Q: What does r²SCAN+U give for Sr2La2Cr3MoO12 (No. 12)?
A: The mean Bader charge (Sr) is 1.62 e, the mean Bader charge (La) is 2.15 e, the mean Bader charge (Cr) is 1.87 e, the mean Bader charge (Mo) is 2.61 e and the mean Bader charge (O) is -1.31 e.